Computed values

ZrPtAl (P-62m) / r²SCAN / net moment per formula unit 0.00 μB
BaCu2SeS (I4mm) / r²SCAN / magnetic moment 0.00 μB/formula unit
Zr2MoO4(PO4)2 (Pbcn) / r²SCAN / magnetic moment 0.00 μB/formula unit
LiMgBN2 (I-4m2) / r2SCAN+rVV10 / total spin moment 0.00 μB per formula unit
Fe3Co3Pt2 (Pmmm) / WC (remark: another spin order may be lower) / magnetic moment 13.57 μB/formula unit
Tl3PbZrTe4I (P41) / r2SCAN+rVV10 / magnetic moment 0.00 μB/formula unit
Mo2N (I41/amd) / r²SCAN / total spin moment 0.00 μB per formula unit
RbFe(SO4)2 (C2/m) / r2SCAN+U / total magnetic moment per formula unit 0.00 μB
Ba3Fe3In2 (P63/mmc) / GGA-PBE (remark: another spin order may be lower) / total magnetic moment 6.10 μB per formula unit
CuZr2N2S2 (P2/m) / GGA-PBEsol / magnetic moment 0.00 μB per formula unit
MnNiAl2 (P4/mmm) / HSE / total magnetic moment per formula unit 3.15 μ_B
BeGa2O4 (Fd-3m) / r²SCAN / net magnetic moment 0.00 μB/formula unit
Ba2NiO4 (Fd-3m) / optB88-vdW (remark: another spin order may be lower) / total magnetic moment per formula unit 4.00 μB
SrMnSi (P4/nmm) / N12 (remark: other calculations of this phase find no net moment) / total magnetic moment per formula unit 1.82 μ_B
Sc3CrO6 (R-3) / r2SCAN+U (remark: the magnetic order is undecided) / magnetic moment per formula unit 3.0 μB
Li2CN2 (I4/mmm) / HSE / net magnetic moment 0.00 μB/formula unit